{"compound": "TaNbSe", "space_group": "P4/nmm", "method": "optB88-vdW", "remark": "doubtful: it includes the strain energy of another functional's geometry", "mixing energy relative to Ta₂Se and Nb₂Se in the P4/nmm structure [meV per atom]": -37.52}